DFT results

Compound, Space group, Functional, Result
tetragonal LiCd2GaTe4, I-42m, DFT (r2SCAN), cell volume 523.4 Å³; number of formula units Z 2; volume per atom 32.71 Å³
LiYTe2, R-3m, DFT (PBEsol), cell volume (hexagonal axes) 329.1 Å³; number of formula units Z 3
MnP-type PdGe, Pnma, optB88-vdW, cell volume 137.1 Å³; number of atoms in the cell 8
tetragonal ordered SrS0.5Se0.5, P4/mmm, OFR2, cell volume 113.5 Å³; number of atoms in the cell 4
Li2AlBSe4, I-4, AM05, cell volume 335.2 Å³; number of atoms in the cell 16
tetragonal Ga3P2Bi, I-4m2, DFT (PBE), cell volume 294.7 Å³; number of formula units Z 2; volume per atom 24.56 Å³
tetragonal LiMgAsO4, I-4, TM, cell volume 180.7 Å³; number of atoms in the cell 14
monoclinic AuSiAs, Cc, r2SCAN+rVV10, cell volume 242.6 Å³; number of atoms in the cell 12
LaNbC2, P4/mmm, DFT (PBEsol), cell volume (4 atoms) 57.84 Å³
tetragonal K2BrClF2, I4mm, SevenNet-0 (machine-learned potential), cell volume (Z = 2) 295.2 Å³
trigonal ZrSSe, P3m1, DFT (LDA), cell volume 136.8 Å³; number of atoms in the cell 6; volume per atom 22.80 Å³
orthorhombic PdNiGe2, Pmn21, MACE-MPA-0 (machine-learned potential), cell volume 121.2 Å³; number of formula units Z 2
Hf2Zr3TiN6, P-62m, DFT (LDA), cell volume (12 atoms) 132.7 Å³
orthorhombic La3Os, Pnma, DFT (r2SCAN), cell volume (Z = 4) 502.2 Å³
hexagonal NiAl, P63/mmc, PET-OMat-S (machine-learned potential), cell volume 56.37 Å³; number of atoms in the cell 4
monoclinic BaNCSCl, P21/m, rev-vdW-DF2, cell volume (Z = 2) 230.6 Å³
tetragonal PbBiO2Br, P4mm, DFT (r2SCAN), cell volume (Z = 1) 123.8 Å³
orthorhombic LuZnAl, Imma, r2SCAN+SOC, cell volume 220.0 Å³; number of atoms in the cell 12
ZrVGe, P4/nmm, DFT (r2SCAN), cell volume (Z = 2) 102.0 Å³; volume per atom 17.00 Å³
rhombohedral CaIrF6, R-3, DFT (r2SCAN), cell volume (hexagonal axes) 358.3 Å³; number of formula units Z 3
monoclinic C7H7NO6Zn, C2/c, r2SCAN+rVV10, cell volume 801.7 Å³; number of formula units Z 4
HgZnSe2, I-42d, DFT (r2SCAN), cell volume (16 atoms) 413.3 Å³
orthorhombic Ag2TlAsS4, I222, DFT (LDA), cell volume 344.4 Å³; number of formula units Z 2
tetragonal SrPbZr2O6, I-42m, DFT (PBEsol), cell volume 276.9 Å³; number of formula units Z 2